Formula, Symmetry, Functional, Result
La2CoInO6, P21/c, r²SCAN+U, mean onsite force constant of the lanthanum atoms 181 N/m; mean onsite force constant of the cobalt atoms 409 N/m; mean onsite force constant of the indium atoms 310 N/m; mean onsite force constant of the oxygen atoms 172 N/m
monoclinic Li2O2, C2/m, r2SCAN, mean onsite force constant of the lithium atoms 84 N/m; mean onsite force constant of the oxygen atoms 196 N/m
rhombohedral V3CrMg2O8, R-3, r²SCAN+U, mean onsite force constant of the magnesium atoms 198 N/m; mean onsite force constant of the chromium atoms 352 N/m; mean onsite force constant of the vanadium atoms 311 N/m; mean onsite force constant of the oxygen atoms 226 N/m
monoclinic Bi3Se4Br, C2/m, r²SCAN+rVV10, mean onsite force constant of the bismuth atoms 97 N/m; mean onsite force constant of the selenium atoms 93 N/m; mean onsite force constant of the bromine atoms 31 N/m
trigonal Ca3TeSe2, P-3m1, r²SCAN+rVV10, mean onsite force constant of the calcium atoms 75 N/m; mean onsite force constant of the tellurium atoms 87 N/m; mean onsite force constant of the selenium atoms 79 N/m
Sr2NbN3, C2/c, r2SCAN, mean onsite force constant of the strontium atoms 100 N/m; mean onsite force constant of the niobium atoms 597 N/m; mean onsite force constant of the nitrogen atoms 201 N/m
tetragonal PdTa, P4/nmm, r2SCAN, mean onsite force constant of the tantalum atoms 206 N/m; mean onsite force constant of the palladium atoms 138 N/m
monoclinic CoTeSe2, P2_1/m, r²SCAN+rVV10, mean onsite force constant of the cobalt atoms 162 N/m; mean onsite force constant of the tellurium atoms 85 N/m; mean onsite force constant of the selenium atoms 124 N/m